Computed values

Task: estimate the r²SCAN+rVV10 result for C₉H₁₀BF₃N₃P (space group P2₁, #4).
Answer: average electron effective mass 3.90 mₑ

Task: estimate the DFT (r2SCAN) result for a Ti₂Pd/InGaAs₂(001) Schottky junction.
Answer: γ_int 0.19 J m⁻²

Q: What does DFT (PBEsol) give for TiAl3-type Pd3In (space group I4/mmm) (+2.25% uniaxial strain along [110])?
A: The lowest q = 0 optical phonon frequency ν_opt (minus sign if imaginary) is 137.3 cm⁻¹.

Task: estimate the r²SCAN+rVV10 result for wurtzite GeC (space group P63mc).
Answer: calculated band gap 2.67 eV